Simulation summary

Crystal  Symmetry  Theory  Result
C6H10Cl4N2Pt  P21/c  r2SCAN+rVV10  cell volume V 592.9 Å³; number of atoms in the cell 46
beta-zirconium nitride bromide  -  r2SCAN meta-GGA  cell volume V (hexagonal axes, 18 atoms) 350.1 Å³
CuAu2Zn  I-4m2  HSE06 hybrid DFT  cell volume V (Z = 2) 123.4 Å³; volume per atom 15.43 Å³
ScNi  Pm-3m  DFT (PBE)  cell volume V (Z = 1) 31.82 Å³